Calculated properties

ScTi2SnC (space group P4/mmm, #123) by r²SCAN => volume 16.3 Å³/atom
TlCeSe2 (space group R-3m, #166) by r2SCAN+rVV10 => sizes of spin moments (with spin-orbit coupling, Ce) 1.00 μB
ZrTiSnS6 (space group Cm, #8) by r2SCAN+D3(BJ) => hole mass (harmonic mean over directions) 0.930 m_e
CaMoB3 (space group P2_1/m, #11) by r²SCAN => elastic constant (C11) 360 GPa, elastic constant (C12) 44.5 GPa, elastic constant (C13) 96.1 GPa, elastic constant (C22) 453 GPa, elastic constant (C23) 81.3 GPa, elastic constant (C33) 335 GPa
barium gallate(0001) slab (space group P6_322, #182), BaO termination above Ga, from the bulk band edges by HSE06 => surface electron affinity 1.54 eV
lutetium orthoniobate (space group I4_1/amd, #141) by SevenNet-l3i5+D3(BJ) (machine-learned potential) => shear modulus (Hill average) 28.48 GPa, Young's modulus (Hill average) 79.82 GPa, elastic constant C11 228.5 GPa, elastic constant C12 92.33 GPa, elastic constant C13 82.34 GPa, elastic constant C33 243.4 GPa
alpha-aluminum(III) oxide, As on the O site (As_{O}) by r2SCAN with HSE06 band edges (remark: further charges may be stable) => zero phonon line (hole capture at charge -1) 4.84 eV, relaxation energy (hole capture at charge -1) 1.17 eV, mean phonon energy (hole capture at charge -1) 85 meV, lower bound on the Huang Rhys factor (hole capture at charge -1) 13.8, classical barrier to nonradiative capture (hole capture at charge -1) 2.88 eV, emission peak if radiative (hole capture at charge -1) 3.67 eV
CsMn2PuCl8 (space group R-3, #148) by r2SCAN+U => nearest neighbours (Mn–Cl) 2.29 Å, nearest neighbours (Pu–Cl) 2.74 Å, nearest neighbours (Cs–Cl) 3.82 Å
Cu3Si2 (space group C2/m, #12) by r²SCAN => bulk modulus 135 GPa
TaPd12In3 (space group P4/mmm, #123) by r²SCAN => electrons per atom (filled shells, Ta 5d) 3.6, band centre from the Fermi level (filled shells, Ta 5d) -3.44 eV, electrons per atom (filled shells, Pd 4d) 9.3, band centre from the Fermi level (filled shells, Pd 4d) -2.74 eV, electrons per atom (filled shells, In 5s) 1.1, band centre from the Fermi level (filled shells, In 5s) -5.84 eV
Na3CuTe2 (space group Pnma, #62) by HSE06 => calculated band gap 1.66 eV
nordenskiöldine (CaSn(BO3)2), T/K = 600 by r²SCAN => frequency below which heat is carried (50%) 83 cm-1, frequency below which heat is carried (90%) 206 cm-1
CaCeV2O8 (space group I-4m2), ion: H, by: interstitial, directions: 1 by HSE06 (on a learned potential's structures, which DFT didn't relax again where its forces were small, with any size correction from that potential's own relaxations, and in HSE06's lattice) => migration barrier for interstitial H along the easiest path, by HSE06 0.55 eV
Ca4Pu3RuN8 (space group R-3m) by HSE06 => calculated gap of one spin 2.29 eV
In2MoO6 (space group P42/mnm) by r2SCAN + SOC (remark: The undoped crystal's own electrons and holes change the coefficient by 10 μV/K or more up to 10¹⁸ per cm³ at 900 K, and the second set's often at heavier doping and lower temperature too. Those values hang on the gap, and on giving electrons and holes the same relaxation time. r2SCAN usually makes a gap too narrow. HSE06 gives these bands a gap of 2.32 eV) => undoped Seebeck coefficient (900 K) -480 μV/K
V2Ni6Ir (space group C2/m) by r²SCAN => plasma frequency 2.97 eV, rms Fermi velocity 2.00 ×10⁵ m/s, resistivity times mean free path 12.2 ×10⁻¹⁶ Ω m², lowest plasma frequency 2.76 eV, highest plasma frequency 3.34 eV, resistivity times mean free path along best axis 9.99 ×10⁻¹⁶ Ω m²
D022 TaNi3 by MACE-MPA-0 (machine-learned potential) => lowest optical phonon at the zone centre (negative if imaginary) 149.2 cm⁻¹
Li2PdBr6 (space group R-3, #148) by PET-OMat-S+D3(BJ) (machine-learned potential) => shear modulus (Hill average) 10.84 GPa, Young's modulus (Hill average) 27.48 GPa, elastic constant C11 52.19 GPa, elastic constant C12 11.60 GPa, elastic constant C13 10.20 GPa, elastic constant C33 22.64 GPa
monoclinic indium(II) selenide by r2SCAN + SOC => undoped conductivity over relaxation time (600 K) 2.8e-05 ×10¹⁸ per Ω m s, undoped conductivity over relaxation time (900 K) 0.0036 ×10¹⁸ per Ω m s
Al5PAsSb3 (space group Imm2, #44) by r²SCAN (remark: doubtful) => static permittivity 11.2
KNiRhF6 (space group Imma, #74) by r2SCAN+U => nearest neighbours (Ni–F) 1.95 Å, nearest neighbours (Rh–F) 1.97 Å, nearest neighbours (K–F) 2.72 Å
Rb2NaAl6F21 (space group C2, #5), Nd on the Na site (Nd_{Na}) by r2SCAN with HSE06 band edges (remark: further charges may be stable; By its imaginary polar vibration the perfect crystal would distort at 0 K, and these numbers are for the undistorted form) => emission width at 300 K (hole capture at charge +1) 0.77 eV
Ga4N2PAs (space group P3m1, #156) by r²SCAN => volume 16.2 Å³/atom
Sr2Au4Ge3Bi (space group P-4m2, #115) by r²SCAN => width of hyperbolic range 0.00 eV, mean interband ε2 from 800 to 2500 nm 33
hexagonal trisodium bismuthide(10-10) slab (space group P6_3/mmc, #194), half a layer of Na termination above Na2Bi by r2SCAN+rVV10 => surface energy 0.35 J/m2
TaCo3In2 (space group P4/mmm, #123) by r²SCAN => states at the Fermi level per eV per atom of its element (Ta 5d) 0.46, states at the Fermi level per eV per atom of its element (Co 3d) 0.33, states at the Fermi level per eV per atom of its element (In 5s) 0.030, states at the Fermi level per eV per atom of its element (In 5p) 0.13
VCuSn4 (space group P4/mcc, #124) by r2SCAN + SOC => orbital moments (spins along c, V) -0.046 μB, orbital moments (spins along c, Cu) 0.004 μB, orbital moments (spins along a, V) -0.039 μB, orbital moments (spins along a, Cu) 0.002 μB
Sr5Ca2 (space group C2/m) by PET-OMAD-S (machine-learned potential) => bulk modulus 13 GPa
NpSbTe (space group P4/nmm, #129) by r2SCAN+rVV10 => plasma frequency 1.88 eV, rms Fermi velocity 4.60 ×10⁵ m/s, resistivity times mean free path 77.4 ×10⁻¹⁶ Ω m², lowest plasma frequency 0.81 eV, highest plasma frequency 2.23 eV, resistivity times mean free path along best axis 59.6 ×10⁻¹⁶ Ω m²
VFeSb (space group F-43m) by r²SCAN => nearest neighbours (Fe–Sb) 2.54 Å, nearest neighbours (V–Fe) 2.54 Å
FeIr4ZnGa2 (space group P4/mmm, #123) by r²SCAN => shear modulus 108 GPa, Young's modulus 283 GPa, Poisson ratio 0.31, density 15.7 g/cm³, hydrostatic bulk modulus 250 GPa, universal anisotropy index 0.19
Mg2CuZn (space group Cmcm, #63) by r²SCAN => nearest neighbours (Zn–Zn) 2.45 Å, nearest neighbours (Cu–Zn) 2.48 Å, nearest neighbours (Mg–Cu) 2.64 Å